Simulation summary

According to Stillinger-Weber (force field), HgCd3Se3Te in P3m1 has a cell volume of 233.0 Å³ and a number of formula units Z of 1. According to rev-vdW-DF2, GeBiSbSe4 in R3m has a cell volume (hexagonal axes, Z = 3) of 531.9 Å³. According to DFT-PBEsol, Ba2RuO2Se2 in C2/m has a unit cell volume (Z = 2) of 298.0 Å³ and a volume per atom of 21.28 Å³. According to DFT (LDA), zincblende SnGe has a unit cell volume of 221.5 Å³, a number of formula units Z of 4 and a volume per atom of 27.69 Å³. At the PET-OMAD-S (machine-learned potential) level, MgCu2SiS4 in I-42m shows a volume of the unit cell of 291.9 Å³ and a number of formula units Z of 2. According to LAK, CsAcTeSe in R3m has a conventional cell volume (hexagonal axes) of 528.4 Å³ and a number of atoms in the cell of 12. According to DFT-PBEsol, CoNiGeSi in P21/m has a cell volume (Z = 2) of 98.33 Å³. At the r²SCAN+rVV10 level, ordered GaP0.25As0.25Sb0.5 in R3m shows a volume of the unit cell (hexagonal axes, 24 atoms) of 595.3 Å³ and a volume per atom of 24.81 Å³. At the DFT-PBEsol level, ZrSc5GaTe2 in Amm2 shows a cell volume (18 atoms) of 390.4 Å³ and a volume per atom of 21.69 Å³. According to DFT-HSE06, K4Ca4AsP3 in P-1 has a unit cell volume of 768.7 Å³ and a number of formula units Z of 2. According to DFT-PBEsol, YBCO (YBa2Cu3O7) has a volume of the unit cell of 168.1 Å³, a number of atoms in the cell of 13 and a volume per atom of 12.93 Å³. At the PET-OMat-S (machine-learned potential) level, Mn3SiTe4 in I-42m (remark: not the ground state) shows a cell volume of 508.8 Å³, a number of formula units Z of 2 and a volume per atom of 31.80 Å³. At the DFT-HSE06 level, Zr4PdNi in I422 shows a volume of the conventional unit cell of 230.4 Å³ and a number of formula units Z of 2. At the DFT-PBEsol level, CaPd3Au2 in R-3m shows a volume of the conventional unit cell (hexagonal axes) of 603.3 Å³, a number of atoms in the cell of 36 and a volume per atom of 16.76 Å³. At the DFT-PBEsol level, anatase TiO2 in I41/amd shows a volume of the conventional unit cell of 136.2 Å³ and a number of formula units Z of 4. At the DFT-r2SCAN level, Y2NBr3 in C2/m shows a unit-cell volume (Z = 4) of 644.1 Å³.